DFT results

Calculations on La2Ir2AlGa2 (Cm) with r2SCAN yield an avg. NN distance (La) of 3.042 Å.